Calculated properties

Calculations on CuS3SnY (Ama2) with BEEF-vdW yield a formation energy of -1.1 eV per atom.

Calculations on In2Li2P2Sr (R-3m) with HSE06 hybrid DFT (remark: doubtful: it includes the strain energy of another functional's geometry) yield a formation energy of -0.5 eV per atom.

With r2SCAN meta-GGA, we obtain for Rh3Sc5 (P63/mcm) a formation energy of -0.8 eV per atom.

With r2SCAN+U, we obtain for La11V12O36 (P1) a formation energy of -3.2 eV per atom.

With GGA-PBEsol, we obtain for CoCu2Sc3 (P4/mmm) a formation energy of -0.3 eV per atom.

Calculations on FeGeNb (P-62m) with r2SCAN+rVV10 yield a formation energy of -0.4 eV per atom.

Calculations on SbSc6Se5 (C2/m) with GGA-PBEsol yield a formation energy of -1.6 eV per atom.

Calculations on AcNa3Sc2Te6 (C2/m) with r2SCAN+rVV10 yield a formation energy of -1.5 eV per atom.

With HSE06 hybrid DFT, we obtain for murdochite-type Ni6MnO8 (Fm-3m) a formation energy of -1.5 eV per atom.

Calculations on NiPd (P-6m2) with r2SCAN meta-GGA yield a formation energy of 0.1 eV per atom.

With MACE-MPA-0 (machine-learned potential), we obtain for O2Sr (Immm) a formation energy of -2.1 eV per atom. Experimentally, O2Sr (I4/mmm) has a formation enthalpy of -153.6 kcal/mol (298 K).

Calculations on GaGePd14 (Amm2) with r2SCAN meta-GGA yield a formation energy of -0.2 eV per atom.

Calculations on CaSbSc (I4/mmm) with MS-PBEl yield a formation energy of -0.8 eV per atom.

Calculations on AgLa4PdSn8 (Cm) with vdW-DF-cx (remark: doubtful: it includes the strain energy of another functional's geometry) yield a formation energy of -0.7 eV per atom.

With HSE06+D3, we obtain for CuPI5 (P21) a formation energy of 0.0 eV per atom.

Calculations on Ca3Se4Sn (P4/mmm) with r2SCAN meta-GGA yield a formation energy of -1.8 eV per atom.

With r2SCAN+rVV10, we obtain for HgCdS2 (P3m1) a formation energy of -0.5 eV per atom.

With r2SCAN meta-GGA, we obtain for Y4CuO7 (C2/m) a formation energy of -3.3 eV per atom.

With r2SCAN+U, we obtain for Cu7O19V6 (P-1) a formation energy of -1.8 eV per atom.

Calculations on Sm(HCO2)3 (R3m) with r2SCAN meta-GGA yield a formation energy of -1.6 eV per atom.

Calculations on MoV (Fd-3m) with HSE06 hybrid DFT (remark: doubtful: it includes the strain energy of another functional's geometry) yield a formation energy of -0.1 eV per atom.

Calculations on Ca5P4V (P21/m) with r2SCAN meta-GGA yield a formation energy of -1.1 eV per atom.

With DFT-LDA, we obtain for Pb2Zn3STe4 (R3m) a formation energy of -0.3 eV per atom.

Calculations on AgCuPtZn (P4mm) with r2SCAN meta-GGA yield a formation energy of -0.2 eV per atom.

With r2SCAN meta-GGA, we obtain for skutterudite As12Os4Th a formation energy of -0.4 eV per atom.

With MACE-MPA-0 (machine-learned potential), we obtain for Hf2Se8SnZr (P3m1) (remark: doubtful: it includes the strain energy of another functional's geometry) a formation energy of -1.1 eV per atom.

Calculations on GeS (Cmcm) with r2SCAN+rVV10 yield a formation energy of -0.2 eV per atom. As measured, GeS (orthorhombic, Pnma) has a formation enthalpy of -69 kJ/mol.

Calculations on Sb2SnY4 (I-42d) with r2SCAN+rVV10 yield a formation energy of -1.1 eV per atom.

With r2SCAN meta-GGA, we obtain for NiPt2Sc2 (Immm) a formation energy of -1.0 eV per atom.

Calculations on CaMg7Zn16As16 (C2/m) with r2SCANh yield a formation energy of -0.5 eV per atom.

Calculations on Hf2NZr (P4/nmm) with GGA-PBEsol yield a formation energy of -1.0 eV per atom.

With r2SCAN meta-GGA, we obtain for Ga3La3Zn8 (C2/m) a formation energy of -0.4 eV per atom.